Computed values

r2SCAN+rVV10 predicts that CsHoS2 (P63/mmc) (remark: 4f moments left out) has a total magnetic moment per atom of 0.00 μB/atom.
DFT-HSE06 predicts that HfZnP2 (P3m1) has a total magnetic moment per atom of 0.00 μB/atom.
DFT-PBE predicts that B3C2Nb4 (Cmcm, #63) has a total magnetic moment per atom of 0.00 μB/atom.
DFT-HSE06 predicts that TlSbS2 (R-3m) has a total magnetic moment per atom of 0.00 μB/atom.
DFT-PBE gives BaSmCuSe3 (Cmcm) (remark: 4f moments left out) a total magnetic moment per atom of 0.00 μB/atom.
r2SCAN+rVV10 predicts that BiCuYb (P63mc, #186) has a total magnetic moment per atom of 0.00 μB/atom.
DFT-PBE gives RhCu4Zn (Cmmm) a total magnetic moment per atom of 0.00 μB/atom.
r2SCAN+rVV10 predicts that Th3Tl5 (Cmcm) has a total magnetic moment per atom of 0.00 μB/atom.
DFT-r2SCAN gives Cr3GaS6 (Imm2, #44) a total magnetic moment per atom of 0.00 μB/atom.
r2SCAN+U gives Co2F6Rb (Imma, #74) a total magnetic moment per atom of 0.11 μB/atom.
DFT-r2SCAN gives Al3CuHf2 (R-3m, #166) a total magnetic moment per atom of 0.10 μB/atom.
DFT-r2SCAN predicts that CsAuF4 (I4/mcm) has a total magnetic moment per atom of 0.00 μB/atom.
DFT-HSE06 predicts that F2N3NaP2 (P3, #143) has a total magnetic moment per atom of 0.00 μB/atom.
r2SCAN+rVV10 gives Cs2K2Sb2Zn (R-3m, #166) a total magnetic moment per atom of 0.00 μB/atom.
vdW-DF3-opt2 gives HK3Te (Pm-3m, #221) a total magnetic moment per atom of 0.00 μB/atom.
r2SCAN+rVV10 gives Li3TiS3Br (Amm2) a total magnetic moment per atom of 0.00 μB/atom.
DFT-r2SCAN predicts that BFe3NiY (P6/mmm, #191) has a total magnetic moment per atom of 0.00 μB/atom.
r2SCAN+rVV10 predicts that FOTi (P21/c, #14) (remark: the magnetic order is undecided) has a total magnetic moment per atom of 0.33 μB/atom.
DFT-r2SCAN gives BaNb2O6Sr (Fm-3m, #225) a total magnetic moment per atom of 0.00 μB/atom.
DFT-PBEsol predicts that BaGe2Ir2 (I4/mmm, #139) has a total magnetic moment per atom of 0.00 μB/atom.
DFT-r2SCAN gives B19 NbPt a total magnetic moment per atom of 0.00 μB/atom.
r2SCAN+rVV10 gives NaBr2 (I4/mmm) a total magnetic moment per atom of 0.00 μB/atom.
DFT-PBE gives CuS4SnTi (Imma, #74) a total magnetic moment per atom of 0.00 μB/atom.
r2SCAN+U predicts that F4KTi (Immm, #71) has a total magnetic moment per atom of 0.00 μB/atom.